Simulation summary

Q: What does MACE-MPA-0 (machine-learned potential) give for Bi3TeSe3 in P21/m, No. 11 (remark: doubtful: it relaxed to a cell whose proportions differ from the given one's by over 8%)?
A: The unit cell volume is 473.0 Å³ and the number of atoms in the cell is 14.

Task: estimate the DFT-r2SCAN result for TiZn in Cmmm, No. 65.
Answer: unit cell volume 60.82 Å³ and number of atoms in the cell 4

Task: estimate the DFT-r2SCAN result for AuVO3 in Imma.
Answer: unit cell volume (20 atoms) 335.2 Å³

Q: What does N12 give for AgHgAl2O4 in P-6m2?
A: The unit cell volume (Z = 1) is 91.44 Å³.